Q: What does r²SCAN give for M-YTaO4 [C2/c]?
A: The mass-specific heat capacity at 300 K is 0.344 J/(g K).

Q: What does r2SCAN+U give for Sr2MnGe2O7 [P-421m]?
A: The mass-specific heat capacity at 300 K is 0.487 J/(g K).

Task: estimate the r²SCAN result for BGO (Bi$_{4}$Ge$_{3}$O$_{12}$).
Answer: mass-specific heat capacity at 300 K 0.298 J/(g K)

Q: What does r²SCAN give for scheelite-type ZrGeO$_{4}$?
A: The mass-specific heat capacity at 300 K is 0.474 J/(g K).

Task: estimate the r²SCAN result for AlGa$_{2}$Ag$_{3}$Se$_{6}$ [I$\bar{4}$].
Answer: mass-specific heat capacity at 300 K 0.295 J/(g K)

Q: What does r2SCAN+U give for NbCoO$_{4}$ [C2/m]?
A: The mass-specific heat capacity at 300 K is 0.491 J/(g K).

Q: What does r²SCAN give for Ga$_{7}$BN$_{8}$ [Cm]?
A: The mass-specific heat capacity at 300 K is 0.444 J/(g K).

Q: What does r²SCAN give for SnMgAg$_{2}$S$_{4}$ [I$\bar{4}$]?
A: The mass-specific heat capacity at 300 K is 0.377 J/(g K).

Task: estimate the r²SCAN result for ZnMgSi$_{2}$P$_{4}$ [I$\bar{4}$].
Answer: mass-specific heat capacity at 300 K 0.619 J/(g K)

Task: estimate the r²SCAN result for orthorhombic perovskite ZrPbO$_{3}$ [Pbam].
Answer: mass-specific heat capacity at 300 K 0.304 J/(g K)

Task: estimate the r²SCAN result for hexagonal La$_{2}$O$_{2}$S.
Answer: mass-specific heat capacity at 300 K 0.328 J/(g K)